Simulation summary

AlNdSi₂ (space group P-3m1, No. 164); DFT (PBEsol); density of states N(E) averaged over approximately EF ± 0.2 eV 1.601 states/eV per atom; spin polarization P close to the Fermi level 81.37 %; highest spin moment of any atom 3.201 Bohr magnetons
NiNd₂O₄ (space group I4/mmm, No. 139); r2SCAN+U; average Nd Bader charge 2.16 e; average Ni Bader charge 1.26 e; average O Bader charge -1.39 e
Y4NiPd3 (space group Pm); r2SCAN meta-GGA; real part of the dielectric constant at a wavelength of 633 nm -2.2; imaginary part of the dielectric function at 633 nm 16
NiZr₃Y₃Te₂ (space group P-62m, No. 189); r2SCAN meta-GGA (remark: metallic, and in good metals electrons carry most of the heat); K/G 1.55; longitudinal sound velocity vL 4.78 km/s; S-wave velocity VS 2.82 km/s; mean sound velocity vm 3.12 km/s; Debye temperature 321 K; theoretical minimum κL 0.69 W m-1 K-1
Hf4CuGa (space group I422); r2SCAN meta-GGA; lowest ω_opt(Γ) (< 0 if imaginary) 81.37 cm⁻¹
MgBiBa₂S₅ (space group Cmc2₁, No. 36); r2SCAN+rVV10; elastic constant C11 86.7 GPa; elastic constant C12 31.2 GPa; elastic constant C13 39.7 GPa; elastic constant C22 61.6 GPa; elastic constant C23 34.1 GPa; elastic constant C33 51.5 GPa
Ga₂V₅C₃ (space group R-3m, No. 166); DFT-LDA; D_calc 6.66 g cm⁻³; energy relative to competing phases 0 meV/atom; density of states at the Fermi level 0.49 per eV per atom
GaPt₃V₁₂ (space group Pmmm, No. 47); r2SCAN meta-GGA; volume per atom 14 Å³ per atom